Simulation summary

r2SCAN gives cubic CaYRhPt (F-43m, No. 216) a Drude plasma frequency of 3.67 eV, a square root of the mean-square Fermi velocity of 5.03 ×10⁵ m/s and a product of electrical resistivity ρ and carrier mean free path λ of 20.4 ×10⁻¹⁶ Ω m².

r2SCAN gives tetragonal MgIr4B4 (P4_2/n, No. 86) a Drude plasma frequency of 3.01 eV, a square root of the mean-square Fermi velocity of 3.01 ×10⁵ m/s, a product of electrical resistivity ρ and carrier mean free path λ of 18.0 ×10⁻¹⁶ Ω m², a plasma frequency along the direction where it is lowest of 2.06 eV, a largest intraband plasma frequency of 4.32 eV and a resistivity × MFP along the best axis of 8.90 ×10⁻¹⁶ Ω m².